Computed values

r2SCAN+rVV10 run on Rb4PdO2 (space group R-3m) finished: energy above the ground-state hull = 54 meV/atom, E_coh = 2.83 eV/atom, crystal density = 4.77 g/cm3
DFT (r2SCAN) run on Sr₂MgCu₄Sn₃ (space group P-4m2, tetragonal) finished: perceptual lightness L* = 78, CIELAB a* (+ red, − green) = 1, b* value = 6, chroma (C*_ab) = 6
r2SCAN+rVV10 run on Co2Si-type Ni₂Ge(100)/monoclinic LuNbO₄(010) stack finished: shortest interfacial contact distance = 1.88 Å, interface dipole Δ = 0.846 eV
DFT (r2SCAN) run on ScZnSn (space group P6₃/mmc, hexagonal) finished: reflectance at a wavelength of 450 nm = 51 %, reflectance at a wavelength of 550 nm = 50 %, reflectance at a wavelength of 633 nm = 54 %, reflectance at a wavelength of 650 nm = 55 %
DFT (r2SCAN) run on M-fergusonite TbNbO₄ finished: average Bader volume of Tb = 13.1 Å^3, average Bader volume of Nb = 9.6 Å^3, average Bader volume of O = 12.9 Å^3
DFT (r2SCAN) run on half-Heusler HfPtGe, +3.6% uniaxial strain along [001], other dimensions held (remark: without LO-TO splitting) finished: highest Γ-point phonon frequency = 172 1/cm
DFT (r2SCAN) run on AcZnGeH (space group P3m1, trigonal) finished: energy above the ground-state hull = 0.0 meV/atom, E_coh = 3.54 eV/atom, crystal density = 7.97 g/cm3, formation energy with SOC = -0.737 eV/atom
DFT (r2SCAN) run on Mg₄Pt₂Cu (space group R-3m, rhombohedral) finished: Fermi-level density of states g(E_F) in the presence of SOC = 0.33 per eV per atom, spin-orbit-corrected cohesive energy E_coh = 3.59 eV/atom